Computed values

## monoclinic scandium aluminum nitride (ScAl3N4) [#8], Mg incorporated on the Sc sublattice
r2SCAN with HSE06 band edges results
zero-phonon line for electron capture in charge state 0: 3.85 eV
relaxation energy for electron capture in charge state 0: 0.56 eV
average phonon energy ⟨ħω⟩ for electron trapping at a defect of charge 0: 73 meV
HR factor S, lower limit (e⁻ capture, charge state 0): 7.6
classical electron capture barrier for charge state 0: 4.89 eV
PL band maximum ħω_max for radiative capture of a CBM electron in charge state 0: 3.30 eV

## HfZr2Sb3 [Cmcm]
r²SCAN results
Curie–Weiss temperature: 6.7 K

## rhombohedral cesium silver antimonide (Cs3Ag3Sb2) [#166]
GGA-PBEsol results
lowest q = 0 optical phonon frequency ν_opt (minus sign if imaginary): 25.50 cm-1
one-third of the trace of the high-frequency dielectric tensor: 7.728
polarization-averaged long-wavelength refractive index: 2.780

## cubic Cs-Rb-K-Bi compound CsRbKBi [#216]
r²SCAN results
lowest q = 0 optical phonon frequency ν_opt (minus sign if imaginary): 41.95 cm-1
isotropic average of the lattice thermal conductivity tensor at 300 K: 0.310 W m-1 K-1
direction-averaged lattice contribution to the thermal conductivity at 300 K with every element isotopically pure: 0.310 W m-1 K-1

## ZnGa2O4 [Imma], holes
HSE06+SOC results
maximum power factor divided by relaxation time at 300 K: 26 ×10¹⁰ W/(m K² s)
maximum power factor divided by relaxation time at 600 K: 36 ×10¹⁰ W/(m K² s)
maximum power factor divided by relaxation time at 900 K: 45 ×10¹⁰ W/(m K² s)

## marcasite-type RuN2, Au incorporated on the Ru sublattice, 1 in 8
LDA results
electronic DOS in a window of about ±0.4 eV centered on the Fermi energy: 0.403 states/eV per atom

## orthorhombic strontium calcium telluride (SrCa3Te4) [#65]
r2SCAN+rVV10 results
electron density-of-states effective mass: 0.84 mₑ
conduction band effective density of states Nc at 300 K: 1.9e+19 cm⁻³
energy difference between the first and second conduction bands: 0.01 eV
hole effective mass mh*: 0.61 mₑ
hole density-of-states effective mass: 1.1 mₑ
effective density of states in the valence band at 300 K: 2.8e+19 cm⁻³

## monoclinic SiO2 [#14]
r²SCAN results
elastic constant C46: 9.0 GPa

## cubic Zn4B6O13 [#217], Li incorporated on the Zn sublattice, in the growth that favours it most
r2SCAN with HSE06 band edges results
remark: further charges may be stable
defect formation enthalpy with the Fermi energy at midgap: 0.23 eV

## monoclinic Ba3Si2P4 [#15]
r2SCAN+SOC results
remark: The undoped crystal's own electrons and holes change the coefficient by 10 μV/K or more up to 10¹⁹ per cm³ at 900 K, and the second set's often at heavier doping and lower temperature too. Those values, of which some even have their sign reversed, hang on the gap, and on giving electrons and holes the same relaxation time. r2SCAN usually makes a gap too narrow. HSE06 gives these bands a gap of 1.24 eV
intrinsic carrier concentration ni at T = 600 K: 2e+16 cm⁻³
intrinsic carrier concentration ni at T = 900 K: 7e+17 cm⁻³

## tetragonal Sc-Ru-Pd compound Sc4RuPd [#123]
r²SCAN results
NN Sc–Ru separation: 2.77 Å
NN Sc–Pd separation: 2.83 Å

## Cs2Pb2Si2O7 [P-3m1]
HSE results
calculated E_gap: 4.45 eV